We ran r2SCAN+SOC on MgTa3B8 (#191) and found that its ΔE_f is -0.60 eV per atom. When LaCo2Ga2 (#139) is calculated with r²SCAN, the volume-specific absorption cross-section σ_abs/V of a small sphere in H₂O (400–700 nm) is 19 μm²/μm³ and the volume-specific absorption cross-section σ_abs/V of a small sphere in H₂O (700–1350 nm) is 4.3 μm²/μm³. We ran r2SCAN+U+rVV10 shifted to the HSE06 gap on Cs2NiGeBr6 (#225) and found that its long-wavelength index of refraction is 2.24, its clamped-ion dielectric permittivity ε(∞) is 5.00, its n at 589 nm is 2.56, its E_onset (direct absorption, α = 1/μm) is 2.38 eV, its theoretical energy difference ΔE (absorption onset minus band gap) is 0.18 eV and its E_onset (direct absorption, α = 10/μm) is 2.49 eV. We ran r²SCAN on HfZrMnCu (#216) and found that its elastic stiffness constant C11 is 217 GPa, its elastic stiffness constant C12 is 119 GPa and its elastic stiffness constant C44 is 58.8 GPa.